Within r2SCAN+rVV10, NaLi₂F₆ [C2/m] is found to have a unit cell volume (36 atoms) of 395.3 Å³.